Calculated properties

According to r2SCAN, ScNi4Si4 (space group No. 123) has a volume of the conventional unit cell of 133.7 Å³, a number of formula units Z of 1 and a volume per atom of 14.85 Å³.
According to r2SCAN, BaSO4 (space group No. 63) has a volume of the conventional unit cell (Z = 4) of 408.0 Å³ and a volume per atom of 17.00 Å³.
At the MACE-MPA-0 (machine-learned potential) level, Ga5AlSb3As3 (space group No. 156) shows a volume of the conventional unit cell (12 atoms) of 321.6 Å³.
According to WC, Ba3Sr3Zn2 (space group No. 71) has a volume of the conventional unit cell of 621.8 Å³, a number of formula units Z of 2 and a volume per atom of 38.86 Å³.
According to PBEsol, CuAu-ordered GaP0.5As0.5 (space group No. 115) has a volume of the conventional unit cell (4 atoms) of 85.41 Å³.
At the r2SCAN level, PdCuZn2 (space group No. 123) shows a volume of the conventional unit cell of 53.16 Å³, a number of formula units Z of 1 and a volume per atom of 13.29 Å³.
According to PBEsol, Ta2Nb3W (space group No. 166) has a volume of the conventional unit cell (hexagonal axes, 18 atoms) of 321.4 Å³.
According to PET-OMAD-S (machine-learned potential), Cs2LiBiCl6 (space group No. 225) has a volume of the conventional unit cell of 1153 Å³ and a number of atoms in the cell of 40.
At the PBEsol level, YCu (space group No. 221) shows a volume of the conventional unit cell (Z = 1) of 39.32 Å³ and a volume per atom of 19.66 Å³.
According to r2SCAN, Tl6WO12 (space group R-3) has a volume of the conventional unit cell (hexagonal axes, 57 atoms) of 780.6 Å³.
At the PET-OMat-S (machine-learned potential) level, BaNiBi2 (space group No. 63) shows a volume of the conventional unit cell of 472.9 Å³ and a number of atoms in the cell of 16.
According to r2SCAN, LiAl2PN4 (space group No. 121) has a volume of the conventional unit cell (16 atoms) of 157.1 Å³.